First-principles data

| Crystal | Space group | Functional | Vibrational contribution to the free energy at 50 K [meV atom⁻¹] | Vibrational contribution to the free energy at 100 K [meV atom⁻¹] | Vibrational contribution to the free energy at 200 K [meV atom⁻¹] | Vibrational contribution to the free energy at 298 K [meV atom⁻¹] | Vibrational contribution to the free energy at 600 K [meV atom⁻¹] | Vibrational contribution to the free energy at 1000 K [meV atom⁻¹] |
|---|---|---|---|---|---|---|---|---|
| AgCuPtO4 | C2/m | r²SCAN | 63 | 61 | 50 | 32 | -59 | -237 |
| Ag2CrF6 | P-1, #2 | r²SCAN+U | 43 | 39 | 21 | -6 | -129 | -351 |
| PtSnO4 | I41md | r²SCAN | 74 | 73 | 65 | 50 | -31 | -192 |
| tetragonal calcium tungsten oxide | - | r²SCAN | 69 | 68 | 57 | 39 | -52 | -226 |
| LiBeP | P4/nmm, #129 | r²SCAN | 62 | 61 | 54 | 40 | -43 | -208 |
| MnPdGe | P-62m, #189 | r²SCAN | 26 | 22 | -1 | -34 | -179 | -432 |
| CsCeS2 | R-3m, #166 | r²SCAN+rVV10 | 25 | 20 | -4 | -40 | -191 | -452 |
| BiMgO(AsO4) | P-1 | r²SCAN | 70 | 68 | 58 | 41 | -47 | -218 |
| W3MoSe8 | P-6m2, #187 | r²SCAN+rVV10 | 36 | 33 | 17 | -9 | -132 | -354 |
| orthorhombic antiperovskite Ba3GeO | - | r²SCAN+rVV10 | 20 | 13 | -17 | -57 | -226 | -509 |
| Pd(BF4)F | P4/n | r²SCAN | 73 | 70 | 57 | 37 | -59 | -241 |
| zeta′-Au5Sn | - | r²SCAN | 10 | -1 | -39 | -90 | -291 | -617 |
| NaFe3(SO4)2(OH)6 | C2, #5 | r²SCAN+U | 135 | 134 | 126 | 113 | 44 | -95 |
| NaSr3PdO6 | R-3c, #167 | r²SCAN | 52 | 51 | 40 | 20 | -80 | -269 |
| Ba2P7Cl | P21/m, #11 | r²SCAN+rVV10 | 41 | 37 | 18 | -9 | -135 | -361 |
| Mg2Cd3TeS4 | I-4m2, #119 | r²SCAN+rVV10 | 34 | 29 | 9 | -22 | -157 | -396 |
| La2Rh2In | P4/mbm | r²SCAN | 13 | 4 | -30 | -76 | -262 | -569 |
| antiperovskite Y3SnC | - | r²SCAN | 36 | 32 | 12 | -17 | -149 | -382 |